DFT results

PdSe2 in Pa-3 by SG4 => unit cell volume 230.5 Å³, number of formula units Z 4
α-trilithium borate by r²SCAN+rVV10 => unit cell volume (28 atoms) 238.0 Å³
PdBe2 in Fddd by r²SCAN => unit-cell volume (24 atoms) 247.2 Å³
W3Fe5 in P4/mmm by MACE-MPA-0 (machine-learned potential) => unit cell volume 103.7 Å³, number of atoms in the cell 8, volume per atom 12.96 Å³
HfTiNi₃W in R3m by PET-OMat-S (machine-learned potential) => unit cell volume (hexagonal axes, 18 atoms) 259.7 Å³, volume per atom 14.43 Å³
ZrPI in P3m1 by PBE+D3(BJ) => volume of the unit cell 78.77 Å³, number of atoms in the cell 3
MgSn₃C₄N₈ in R3̄m by GGA-PBEsol => cell volume (hexagonal axes) 695.2 Å³, number of atoms in the cell 48, volume per atom 14.48 Å³
C₄H₁₁NO₂S in Pmn2₁ by rVV10 (remark: doubtful: two programs disagree under rVV10) => unit cell volume (38 atoms) 322.9 Å³
SiB in P63/mmc by r²SCAN => unit cell volume 41.32 Å³, number of atoms in the cell 4
CaMn₂As₂ in I4/mmm by r²SCAN => unit cell volume 204.5 Å³, number of atoms in the cell 10
Mg₂ZrPd in P4/mmm by mBEEF => unit cell volume (Z = 1) 75.01 Å³
barium yttrium oxide in Pnma by r²SCAN+rVV10 => volume of the conventional unit cell (28 atoms) 431.8 Å³